First-principles data

Pd2 Pt1 Te6 (#12) by r²SCAN+rVV10 (remark: elastically unstable) -> elastic tensor component C46 12.6 GPa
Al2 C1 Nb3 (#213) by DFT-r2SCAN -> EFG Vzz (Nb) -15.2 ×10²¹ V/m², quadrupole asymmetry parameter for niobium 0.92, Nb quadrupolar coupling constant CQ (absolute value) 118 MHz, maximum niobium nuclear quadrupole resonance (NQR) frequency 18.2 MHz, EFG Vzz (Al) -1.24 ×10²¹ V/m², quadrupole asymmetry parameter for aluminum 0.00
Pb2 S1 Se1(100) surface (#69), 10.6 Å film by BEEF-vdW (remark: doubtful: it includes the strain energy of another functional's geometry) -> surface energy γ 0.50 J/m²
Pd4 Sc1 Y3 (#47) by DFT-r2SCAN -> elastic tensor component C44 42.0 GPa, elastic tensor component C55 30.6 GPa, elastic tensor component C66 33.9 GPa
Al3 N4 Sc1 (#38) by PBEsol on HSE06 bands+SOC -> directionally averaged electron mobility at 300 K 371.0 cm2/V·s
C1 Nb2 (#164), +2% biaxial strain in the (11-20) plane, other dimensions held by DFT-PBEsol -> average DOS within approximately ±0.2 eV of the Fermi level 0.488 states/eV per atom, average vF 2.772 10⁵ m/s, energy relative to the unstrained structure 18.10 meV per atom, ⟨σ∥⟩ (tension positive) 10.04 GPa
α-GeS, Si_{S} center, 6.25% Si by TASK -> theoretical largest Eg near the Fermi energy 0.705 eV, theoretical E_LUMO − E_HOMO 0.477 eV [experimental value: undoped GeS (orthorhombic, Pnma): band gap = 1.8 eV]
FeTiF6 (Immm) by r²SCAN+U -> E_above_hull 7 meV per atom, mass density 2.98 g/cm3
B1 H1 O2 (#4) by DFT-r2SCAN -> mass density 2.62 g/cm3, energy above the lowest-energy combination of other phases 42 meV per atom, cohesive energy 5.52 eV per atom [experimental value: B1 H1 O2 (cubic, P-43n): density = 2.487 g/cm³ (single crystal)]
Pm-3m RuAl(100) on C2/m Y2Si2O7(010) by r²SCAN+rVV10 with HSE06 band edges (remark: this method failed a lab check: a barrier's change between two metals on one substrate) -> Schottky barrier Φn 2.83 eV, Schottky barrier Φp 3.79 eV
Sc2 Se2 Te1 (#71), F_{Te} center by DFT-HSE06 -> (1+/0) CTL above the VBM 1.32 eV, (1+/0) CTL below the CBM 0.02 eV
Li2 Ni1 Pb2 Pd1 Sc2 (#115) by DFT-HSE06 -> theoretical Eg^dir 0.56 eV, theoretical band gap with SOC 0.33 eV, theoretical smallest direct gap including spin–orbit coupling (SOC) 0.55 eV